DFT results

Ca2NiGe (space group R3m)
functional: r2SCAN+rVV10
absolute value of the nuclear quadrupole coupling constant of germanium: 40.9 MHz
max. NQR freq. (Ge): 6.81 MHz

Ti₂Sn₃O₁₀ (space group Cmm2)
functional: DFT-r2SCAN
max. EO coefficient rij: 4.93 pm/V
maximum electro-optic figure of merit n³r: 56.2 pm/V
max. EO figure of merit n³r/εr (εr parallel to the field): 0.60 pm/V

C12H8N2O7S (space group Cc)
functional: r2SCAN+rVV10
mean Bader charge on carbon atoms: 0.08 e
mean Bader charge on hydrogen atoms: 0.13 e
mean Bader charge on oxygen atoms: -0.85 e
mean Bader charge on nitrogen atoms: 0.37 e
mean Bader charge on sulfur atoms: 3.25 e

La₃Pd₅Ge (space group Imma)
functional: DFT-r2SCAN
average imaginary part of the interband relative permittivity (800–2500 nm): 36

MgBi₂O₄ (space group C2/m)
functional: GAM
remark: doubtful
reciprocal of the direction-averaged inverse hole effective mass: 1.045 m₀

CdAlSbS (space group R3m), Si on Al's site
functional: r2SCAN+rVV10 with HSE06 band edges
E(+1/0) - E_VBM: 1.02 eV
donor ionization energy (+1/0): 0.02 eV

BaAg₂SiSe₂S₂ (space group C2)
functional: r2SCAN+rVV10
shear modulus μ: 18.5 GPa
Young's modulus of elasticity: 49.0 GPa
Poisson's coefficient ν: 0.32
mass density: 5.18 g/cm³
inverse volume compressibility: 42.7 GPa
AU: 0.70

ScCoRu (space group Imma)
functional: DFT-r2SCAN
ρλ along the worst axis: 24.3 ×10⁻¹⁶ Ω m²

CaMg₂BiAs (space group P3m1), at 300 K
functional: r2SCAN+rVV10
cutoff frequency for 50% of the phonon heat transport: 41 cm-1
cutoff frequency for 90% of the phonon heat transport: 116 cm-1

Ga₂AsP(110) covered by Nb
functional: r2SCAN with HSE06 band edges
remark: this method failed a lab check: a barrier's change between two contacts on one III–V crystal; this method failed a lab check: a barrier's change between two nitrides or other such compounds on Si or Ge
electron barrier height: 0.95 eV
hole barrier height: 0.86 eV

Mo(110) on LaScO3(100) (orthorhombic perovskite structure)
functional: r2SCAN+rVV10
remark: this method failed a lab check: a work of adhesion's change between two substrates
work of separation (WoS): 1.98 J m⁻²
effective work of adhesion min(W_sep, 2γ_metal): 1.98 J m⁻²
equilibrium contact angle: 114 degrees

V₅FeRu₄ (space group P4/mmm)
functional: r2SCAN+SOC
spin contribution to the magnetization: 0.10 T